First-principles data

Crystal, Symmetry, Method, σ_abs at the first O K-edge XAS peak (BSE) [Mb]
TaOCl2, #12, the Bethe-Salpeter equation for an X-ray absorption spectrum (on r²SCAN's bands), 2.70